Pt<sub>2</sub>HgSn<sub>4</sub> [R-3m, #166]
functional: r²SCAN
density: 10.80 g/cm³
mean distance to the nearest neighbour: 2.787 Å
lattice constant a: 4.518 Å
mean distance from the Hg site to its 8 nearest neighbours: 3.041 Å

YPt<sub>2</sub>Ag<sub>3</sub> [Imm2, #44]
functional: r²SCAN
density: 12.01 g/cm³
mean distance to the nearest neighbour: 2.802 Å
lattice constant a: 5.292 Å
lattice constant b: 5.508 Å
lattice constant c: 7.617 Å
mean distance from the Ag site to its first shell of neighbours: 2.976 Å

Fe2Pd5Pt [I4/mmm]
functional: r²SCAN
density: 12.07 g/cm³
mean distance to the nearest neighbour: 2.724 Å
lattice constant a: 5.448 Å
lattice constant c: 7.775 Å
mean distance from Pt to its 12 nearest neighbours: 2.732 Å
mean distance from Pd to its 12 nearest neighbours: 2.732 Å

Cu2ZrO4 [P-1]
functional: r²SCAN
density: 6.09 g/cm³
energy above competing phases: 38 meV/atom
cohesive energy: 5.55 eV/atom

SrMgB<sub>2</sub>O<sub>5</sub> [P1, #1]
functional: r²SCAN
density: 3.71 g/cm³
cohesive energy: 6.23 eV/atom
measured: SrMgB2O5 (P21/c): density = 3.499 g/cm³ (calculated from X-ray cell, X-ray diffraction)

Yb<sub>3</sub>Ni<sub>13</sub>B<sub>2</sub> [P6/mmm, #191]
functional: r²SCAN
density: 9.69 g/cm³

Zr<sub>3</sub>Fe<sub>2</sub>CoO [Fd-3m, #227]
functional: r²SCAN
density: 7.38 g/cm³
energy above competing phases: 56 meV/atom
cohesive energy: 5.80 eV/atom
states at Fermi level: 0.48 per eV per atom

amorphous Zr85Sc10Ta5 oxide
functional: r2SCAN+rVV10
remark: a learned potential made the glass
density: 5.601 g/cm³
Young's modulus: 139 GPa
mean coordination of the cations: 6.53
mean bond length: 2.123 Å
formation energy: -3.64 eV/atom

Sr<sub>2</sub>FeSbO<sub>6</sub> [C2/m, #12]
functional: r2SCAN+U
density: 5.97 g/cm³

Ce<sub>3</sub>PdIn<sub>11</sub> [P4/mmm, #123]
functional: r²SCAN
density: 7.88 g/cm³

LaCu [Pnma]
functional: r²SCAN
density: 6.81 g/cm³
energy above competing phases: -9 meV/atom
states at Fermi level: 0.55 per eV per atom

MnFe<sub>2</sub>Sn<sub>3</sub> [Cmmm, #65]
functional: r²SCAN
density: 7.74 g/cm³